Formula; Space group; Theory; Result
BaSr(O2)2; C2/m; DFT (r2SCAN); "volume of the unit cell 186.8 Å³; number of atoms in the cell 12"
wurtzite-derived BeCN2; -; DFT (r2SCAN); "unit cell volume 98.24 Å³; number of atoms in the cell 16"
tetragonal W3Ta; P42/mmc, no. 131; DFT-PBE; "conventional cell volume 134.7 Å³; number of formula units Z 2"
body-centered cubic Mo; -; DFT-PBE; "cell volume V 31.54 Å³; number of atoms in the cell 2"
orthorhombic MnO3; Ama2, no. 40; DFT (r2SCAN); "cell volume 229.3 Å³; number of atoms in the cell 16"
tetragonal SnZn2Sb2; I4cm, no. 108; DFT (r2SCAN); "unit cell volume 509.7 Å³; number of atoms in the cell 20"
tetragonal ScAl4As5; I-4, no. 82; r²SCAN+SOC; "cell volume V 479.3 Å³; number of formula units Z 2"
monoclinic Yb2ScTaO6; P21/c, no. 14; DFT (r2SCAN); "volume of the conventional unit cell (20 atoms) 243.4 Å³; volume per atom 12.17 Å³"
orthorhombic Ba5Pt2AlO11; Pnma, no. 62; DFT (r2SCAN); "unit-cell volume 1214 Å³; number of formula units Z 4"
CsCl-type TlBr; Pm-3m; PET-MAD-S 1.6 (machine-learned potential); cell volume (Z = 1) 64.42 Å³
alpha-CsCl; Pm-3m, no. 221; DFT (LDA); "cell volume 62.23 Å³; number of atoms in the cell 2; volume per atom 31.11 Å³"
trigonal Ga3Al3As5Sb; P3m1, no. 156; PET-OMat-S (machine-learned potential); "unit cell volume 295.7 Å³; number of atoms in the cell 12; volume per atom 24.64 Å³"